Formula & Space group & Theory & Remark & Result \\
\hline
tetragonal Sr4SnP & P4/mmm, no. 123 & GGA-PBEsol & - & unit cell volume (Z = 1) 214.6 Å³ \\
cubic OsTe2 & Pa-3, no. 205 & r2SCAN-L & - & unit cell volume (Z = 4) 270.6 Å³; volume per atom 22.55 Å³ \\
trigonal AuInTe2 & P3m1, no. 156 & MACE-MPA-0 (machine-learned potential) & - & unit cell volume 143.8 Å³; number of formula units Z 1 \\
MoMnSb2 & P3m1 & r2SCAN+rVV10 & - & unit cell volume 1806 Å³; number of atoms in the cell 80 \\
rhombohedral SbInNi2O6 & R3, no. 146 & GGA-PBEsol & not the ground state & unit cell volume (hexagonal axes, 30 atoms) 329.7 Å³; volume per atom 10.99 Å³ \\
Ti2Ta2Nb2C3 & C2/m & SevenNet-0 (machine-learned potential) & - & unit cell volume (Z = 2) 250.7 Å³; volume per atom 13.93 Å³ \\
fcc Ni & - & rSCAN & - & unit cell volume (4 atoms) 41.89 Å³ \\
Pb3SiC6 & R3m & r2SCAN+rVV10 & - & unit cell volume (hexagonal axes, Z = 3) 440.6 Å³ \\
trigonal KTlBr2 & P-3m1, no. 164 & PET-MAD-S 1.6 (machine-learned potential) & - & unit cell volume (Z = 1) 147.9 Å³ \\
orthorhombic TiZrO4 & Cmmm, no. 65 & WC & - & unit cell volume 138.6 Å³; number of formula units Z 2; volume per atom 11.55 Å³ \\
rhombohedral YAsO3 & R3m, no. 160 & CAM-B3LYP & - & unit cell volume (hexagonal axes) 263.1 Å³; number of formula units Z 3 \\
tetragonal Hf5NbFe4 & P4/mmm, no. 123 & GGA-PBEsol & - & unit cell volume 157.7 Å³; number of formula units Z 1 \\
ZnMg3O4 & P4mm & DFT-LDA & - & unit cell volume (8 atoms) 116.1 Å³; volume per atom 14.51 Å³ \\
GdRh2 & Fd-3m & PET-OMat (a learned potential that was trained on PBE), at its own relaxed structure and not DFT's & - & unit cell volume (Z = 8) 434.4 Å³ \\
rhombohedral Bi3O3Se & R-3, no. 148 & r²SCAN & - & unit cell volume (hexagonal axes) 884.1 Å³; number of atoms in the cell 42 \\
cubic La3Li3Bi4 & I-43d, no. 220 & GGA-PBEsol & - & unit cell volume 1027 Å³; number of formula units Z 4 \\
tetragonal Y2O2Te & I4/mmm, no. 139 & r²SCAN & - & unit cell volume (Z = 2) 191.2 Å³; volume per atom 19.12 Å³ \\
ScInN2 & P-4m2 & MACE-MPA-0 (machine-learned potential) & - & unit cell volume (4 atoms) 61.59 Å³ \\
tetragonal W2PtAl5 & P4/mmm, no. 123 & PET-MAD-S 1.6 (machine-learned potential) & - & unit cell volume (8 atoms) 120.9 Å³; volume per atom 15.12 Å³ \\
monoclinic Sn7C & Pm, no. 6 & GGA-PBEsol & - & unit cell volume (Z = 1) 231.2 Å³ \\
CuCoNiSn2 & P3m1 & MACE-MPA-0 (machine-learned potential) & - & unit cell volume (Z = 1) 80.19 Å³; volume per atom 16.04 Å³ \\
orthorhombic AgFeOF2 & Imma, no. 74 & r²SCAN & - & unit cell volume 237.0 Å³; number of atoms in the cell 20; volume per atom 11.85 Å³ \\
tetragonal CdSnO2 & I4mm, no. 107 & PBE+D3(BJ) & - & unit cell volume 147.0 Å³; number of atoms in the cell 8 \\
monoclinic Sr7Mg16CdP16 & Cm, no. 8 & r2SCANh & - & unit cell volume 1829 Å³; number of formula units Z 2 \\